DFT results

* orthorhombic perovskite BaTiO₃, Au at an interstitial site (Auᵢ): r2SCAN, against HSE06's band edges energy separation between the deepest defect level and the nearest band edge 1.37 eV
* Cd₃Se₂S (Cc, #9), Mg at an interstitial site (Mgᵢ): a hydrogen-like model (on r2SCAN+rVV10's band mass) (remark: a hydrogen-like estimate) energy separation between the deepest defect level and the nearest band edge 0.07 eV
* Bi₃Ga₅O₁₂ (Ia3̄d, #230), Al at an interstitial site (Alᵢ): r2SCAN, against HSE06's band edges energy separation between the deepest defect level and the nearest band edge 1.33 eV